Calculated properties

| formula | space group | method | calculated minimum vertical band gap [eV] |
|---|---|---|---|
| PtHgF6 | R-3, No. 148 | TASK | 2.555 |